compound; symmetry; method; temperature coefficient of resistivity at room temperature [% per K]; specific electrical resistance at 77 K [μΩ·cm]; resistivity of a 8 nm nanowire along the most favorable of the three axes at room temperature [μΩ·cm]; 300 K current-weighted mean free path of conduction electrons [nm]; Drude momentum relaxation time at room temperature [fs]; carrier thermal conductivity at room temperature according to the Wiedemann–Franz law [W/mK]
Ti3Mn2Pt; P4/mmm; DFT (r2SCAN); 0.37; 1.8; 25; 23; 37; 62
fcc cerium metal; -; DFT (r2SCAN); 0.34; 3.3; 28; 6.3; 14; 46
PdIn; Pm-3m; DFT (r2SCAN); 0.34; 2.3; 23; 9.8; 7.4; 71
Ca6Mg2O; Fm-3m; DFT (r2SCAN); 0.36; 5.9; 48; 6.0; 15; 21
SnPt2Tm; P63/mmc; DFT (r2SCAN); 0.35; 3.3; 25; 9.5; 13; 44
Pt3Si; C2/m; PBEsol+SOC; 0.35; 6.9; 110; 18; 47; 20
Y8Si11; Imm2; DFT (r2SCAN); 0.38; 7.1; 49; 5.6; 12; 13